Within r²SCAN+rVV10, BaBiCu (P63/mmc, no. 194) is found to have a volume-normalized absorption cross section of a small nanosphere in water (400–700 nm) of 15 μm²/μm³ and a volume-normalized absorption cross section of a small nanosphere in water (700–1350 nm) of 1.7 μm²/μm³. Cl6Cu2NaSb (R-3, no. 148) was studied in r²SCAN+rVV10, where its in-plane (ab) electron effective mass equals 0.62 m0 and its effective electron mass in the c direction equals 6.7 m0. AlRuY (Pnma, no. 62) was studied in r2SCAN, where its real relative permittivity (n² − k²) at 633 nm equals -8.4 and its imaginary part of the dielectric constant at a wavelength of 633 nm equals 31. NaLaHf2O6 (P4/mmm) was studied in r2SCAN, where its cell volume per atom equals 13.5 Å^3/atom. C3MoTaTi (P3m1, no. 156) ([0001] axis strained uniaxially by -2%) was studied in PBEsol, where its DOS within ~0.2 eV of EF equals 0.391 states/eV per atom, its E(ε) − E(0) equals 5.654 meV per atom and its uniaxial stress (+ tensile, − compressive) equals -8.654 GPa. ordered Fe3Ga0.2Al0.8 (P4/mmm, no. 123) was studied in r2SCAN, where its electric field gradient (EFG) Vzz at gallium nuclei equals 0.47 ×10²¹ V/m², its EFG asymmetry parameter η at the Ga site equals 0.00, its Ga quadrupolar coupling magnitude equals 1.93 MHz and its highest-frequency Ga NQR line equals 0.963 MHz. BaCuF4 (I4/mcm) was studied in r²SCAN+U, where its ΔEf equals -3.04 eV per atom. N-type carriers in ordered Mg0.5Zn0.5Se (Pmn21, no. 31) was studied in r²SCAN + spin-orbit coupling, where its highest power factor normalised by the relaxation time at 300 K equals 1.7 ×10¹⁰ W/(m K² s), its highest power factor normalised by the relaxation time at 600 K equals 4.7 ×10¹⁰ W/(m K² s) and its highest power factor normalised by the relaxation time at 900 K equals 8.3 ×10¹⁰ W/(m K² s). ordered GeS1.5Te0.5 (Pm, no. 6) was studied in BEEF-vdW, where its DOS within ~0.2 eV of EF equals 0.281 states/eV per atom. a-GeAsTeSe (atomic ratio Ge:As:Te:Se = 14:15:5:66) was studied in r²SCAN with HSE06's shift (remark: a learned potential made the glass), where its index of refraction (n) for 1550 nm light equals 2.636. Within r2SCAN, AgF6MgSr (P42nm, no. 102) is found to have an electric field gradient (EFG) Vzz at magnesium nuclei of -1.28 ×10²¹ V/m², an EFG asymmetry parameter η at the Mg site of 0.67, a Mg quadrupolar coupling magnitude of 6.14 MHz and a highest-frequency Mg NQR line of 1.72 MHz. Pm-3m ScPt3(110) on F-43m BP(110) was studied in r²SCAN+rVV10, where its shortest interatomic distance across the interface equals 2.11 Å and its interface dipole potential step ΔV equals -0.650 eV.